Calculated properties

DFT-LDA gives GaB2N2P (I-4m2) (+2.4% (001) biaxial strain) a hole effective mass mh* harmonically averaged over directions of 0.350 m0, an E_strained − E_unstrained of 13.22 meV/atom and a half-trace of the in-plane stress tensor (compression negative) of 9.207 GPa.
GLLB-SC predicts that Ga2TeSe (P3m1) has a hole effective mass mh* harmonically averaged over directions of 0.187 m0.
r²SCAN predicts that PbSrZr2O6 (P4/mmm) (on the lattice of PbSrTi2O6) (remark: doubtful) has a hole effective mass mh* harmonically averaged over directions of 0.672 m0.
DFT-LDA gives GeC (R-3m) (+3% uniaxial strain along [1-100]) a hole effective mass mh* harmonically averaged over directions of 0.309 m0.
GGA-PBEsol predicts that Ca3CdN2I2 (Cmm2) (remark: doubtful) has a hole effective mass mh* harmonically averaged over directions of 1.607 m0.
r²SCAN gives zinc-blende BP (F-43m) (at 5 GPa) a hole effective mass mh* harmonically averaged over directions of 0.259 m0.
GGA-PBE gives anatase TiO2 (I41/amd) (+2% (001) biaxial strain) a hole effective mass mh* harmonically averaged over directions of 1.457 m0, an E_strained − E_unstrained of 7.455 meV/atom and a half-trace of the in-plane stress tensor (compression negative) of 5.363 GPa. When unstrained TiO2 (anatase, I41/amd) is measured, the hole mass is 0.8 m_e.
GGA-PBE gives antifluorite Rb2Te (remark: doubtful) a hole effective mass mh* harmonically averaged over directions of 2.394 m0.